| Formula | Space group | Functional | Result |
|---|---|---|---|
| VMoAs₂ | P3̄m1, #164 | PBEsol+DMFT | γ 8.408 mJ/(mol K²) |
| NiCu₁₄Sn | Amm2, #38 | DFT-r2SCAN | ΔE_hull 51 meV per atom; atomisation energy per atom 3.88 eV per atom; electronic DOS g(EF) 0.32 per eV per atom; Sommerfeld parameter γ from the bare DOS at EF 12.2 mJ/(mol K²); theoretical density 9.23 g/cm3; formation enthalpy with spin-orbit coupling 0.024 eV per atom |